PBEsol+DMFT run on GeNb2GaSb2 (space group P-4m2, tetragonal) finished: coefficient of the T-linear term in the electronic heat capacity = 5.154 mJ/(mol K²)
r²SCAN run on GaTi8N4 (space group I4/m, tetragonal) finished: energy above the hull (EAH) = 49 meV atom⁻¹, cohesive energy = 5.96 eV per atom, Fermi-level density of states = 0.51 per eV per atom, Sommerfeld constant without mass enhancement = 15.6 mJ/(mol K²), density = 5.20 g/cc
r²SCAN run on Ti3Co2Ga3 (space group P-62m) finished: energy above the hull (EAH) = 42 meV atom⁻¹, cohesive energy = 4.48 eV per atom, Fermi-level density of states = 0.44 per eV per atom, Sommerfeld constant without mass enhancement = 8.24 mJ/(mol K²), density = 6.87 g/cc
r2SCAN+rVV10 run on Y5Te5S2 (space group C2/m, monoclinic) finished: energy above the hull (EAH) = 49 meV atom⁻¹, cohesive energy = 5.22 eV per atom, Fermi-level density of states = 0.16 per eV per atom, Sommerfeld constant without mass enhancement = 4.6 mJ/(mol K²), density = 5.50 g/cc, formation energy with SOC = -1.847 eV per atom